- CsGaSe₃ (P2₁/c), point defect N_Se, 4e Wyckoff site, (x, y, z) = (0.05, 0.68, 0.86): r2SCAN+rVV10 with HSE06 band edges zero-phonon line energy E_ZPL for capture of a hole by the defect with charge -1 1.62 eV, classical energy barrier for hole capture by multiphonon emission at charge -1 0.04 eV